Computed values

According to r²SCAN and HSE06, Ba7Nb3O15 (P1) has a strongest infrared line of 521 cm-1, a strongest infrared line's intensity of 1584 km/mol, a total infrared intensity of 22388 km/mol and a highest polar longitudinal frequency of 800 cm-1.
At the r²SCAN+rVV10 level, La4B2CI5 (C2/m) shows a field gradient Vzz (C) of -3.17 ×10²¹ V/m² and a field gradient's asymmetry (C) of 0.15.
According to r²SCAN+U, MgMnTi2O6 (R3) (at 300 K) has a frequency below which heat is carried (50%) of 79 cm-1 and a frequency below which heat is carried (90%) of 201 cm-1.
According to r2SCAN, Ac(CN2)I (P21/m) has a volume of 20 Å³ per atom.